Crystal; Space group; Case; Functional; Remark; Result
Ga(SO4)F; P-1; temp. 300 K; r²SCAN; -; "frequency below which phonons contribute 50% of κ_L in 100 nm grains 88 1/cm; frequency below which phonons contribute 90% of κ_L in 100 nm grains 249 1/cm"
CO2; R-3c; at 3 GPa; PET-OMAD-S+D3(BJ) (machine-learned potential); -; lowest optical-branch frequency at the BZ center (negative for an imaginary mode) 49.13 1/cm
Ba12Ag6Ga; Im-3; -; r²SCAN; -; "mean atoms-in-molecules (AIM) basin volume for Ba 38.7 Å^3; mean atoms-in-molecules (AIM) basin volume for Ag 40.9 Å^3; mean atoms-in-molecules (AIM) basin volume for Ga 64.9 Å^3"
PdAlCr4S8; I-4m2; -; r²SCAN; -; volume per atom 17.8 Å³ per atom
IrSb3; Im-3; geometry: r2SCAN; TASK; -; calculated min. direct gap 0.44 eV
NpH2Br6; Pnnm; -; r²SCAN+rVV10; -; "m_h* (∥ b) 4.5 mₑ; m_h* (∥ a) 16 mₑ"
Ca2HfTiO6; P4/mcc; -; optB88-vdW; -; formation energy from the elements -3.72 eV per atom
LaPoF; P63/mmc; -; r²SCAN; -; calculated E_g 0.98 eV
TmFe6Ga6; Immm; -; r²SCAN; -; "Tm 5d PDOS at E_F (states/eV/Tm atom) 0.36; Fe 3d PDOS at E_F (states/eV/Fe atom) 0.47; Ga 4s PDOS at E_F (states/eV/Ga atom) 0.024; Ga 4p PDOS at E_F (states/eV/Ga atom) 0.26"
NaCaScF6; P42nm; -; r²SCAN; -; "mean atoms-in-molecules (AIM) basin volume for Na 8.2 Å^3; mean atoms-in-molecules (AIM) basin volume for Ca 11.9 Å^3; mean atoms-in-molecules (AIM) basin volume for Sc 8.2 Å^3; mean atoms-in-molecules (AIM) basin volume for F 16.9 Å^3"
LiAuIn2Te4; I-42m; -; r²SCAN+rVV10; -; splitting of the top two valence bands 0.00 eV
La2GeMoO8; I-4; -; revM06; -; calculated smallest valence-to-conduction band gap at the same k-point 6.206 eV
Ba3Sc2TeO9; P63mc; n-type conduction; HSE06 + spin-orbit coupling; -; "S at carrier concentration 1e+18 cm⁻³ and T = 300 K -470 μV/K; S at carrier concentration 1e+19 cm⁻³ and T = 300 K -276 μV/K; S at carrier concentration 1e+20 cm⁻³ and T = 300 K -107 μV/K; S at carrier concentration 1e+21 cm⁻³ and T = 300 K -23 μV/K"
Ca2MgAu3Al4; C222; -; GGA-PBEsol; doubtful: it relaxed to a cell whose proportions differ from the given one's by over 8%; density of states N(E) averaged over approximately E_F ± 0.4 eV 0.500 states/eV per atom
Na4Al3Ge3O12I; P-43n; -; r²SCAN; -; "ω_max 965 1/cm; first moment of the normalized phonon density of states 389 1/cm; Debye temperature from the first moment of the phonon density of states 746 K; largest gap in the phonon spectrum 170 1/cm; zero-point energy correction 72.3 meV per atom; specific heat capacity at constant volume c_V (T = 298 K) 0.592 J g⁻¹ K⁻¹"
U2VS6; P21/c; -; r²SCAN; -; "mean net atomic charge of U from Bader analysis 2.15 e; mean net atomic charge of V from Bader analysis 1.55 e; mean net atomic charge of S from Bader analysis -0.98 e"